Calculated properties

[r2SCAN] GdYWO6 [P2_12_12_1, No. 19], substitutionally disordered alloy: enthalpy of mixing = 1.0 meV per atom, regular-solution coefficient of the mixing energy = 0.017 eV per shared site, net spin magnetic moment per atom = 0.00 Bohr magnetons per atom, density ρ = 7.34 g/cm^3, V/V_Vegard − 1 = 0.0 %